Simulation summary

Formula & Space group & System & Functional & Mass per unit volume [g/cm³] & Cohesive energy [eV atom⁻¹] & Density of states at the Fermi energy [per eV per atom] \\
\hline
ScTi$_3$B$_5$O & Cmcm & no spin & DFT-r2SCAN & 4.55 & 6.66 & 0.365 \\